Calculated properties

compound  theory  Wad (unrelaxed) [J/m2]  interlayer spacing at the contact [Å]  work function Φ of the contact [eV]  change in E_vac after adding the 2D layer [eV]
In(001)/single-layer PtTe2  r2SCAN+rVV10  0.518  3.01  4.11  0.408